When La2Ir3Al5 (space group Ibam) is calculated with r2SCAN, the DOS at the Fermi level is 0.50 per eV per atom.